Simulation summary

- Cd3Ge2PdY3 [P-62m, #189]: r2SCAN meta-GGA volume 21.8 Å3/atom
- NiO4Sr2 [Fd-3m, #227]: r2SCAN+U Ni 3d electron count per atom (filled states) 7.8, band center ε_3d − EF of occupied Ni states -4.31 eV, O 2p electron count per atom (filled states) 5.1, band center ε_2p − EF of occupied O states -1.74 eV